Laboratory data

Task: give the experimental result for Ce3In (Pm-3m, Cu3Au type, C_M/T extrapolated to 0 K).
Answer: Sommerfeld coefficient 1500 mJ/(mol K²)

Task: give the experimental result for EuNi2P2 (I4/mmm, ThCr2Si2 type, approximate value, heavy-fermion mixed-valence compound).
Answer: Sommerfeld coefficient 100 mJ/(mol K²)

Task: give the experimental result for Nb (low-temperature linear term, rough value).
Answer: Sommerfeld coefficient 8.37 mJ/(mol K²)

Task: give the experimental result for Nb0.6Os0.4.
Answer: Sommerfeld coefficient 2.7 mJ/(mol K²)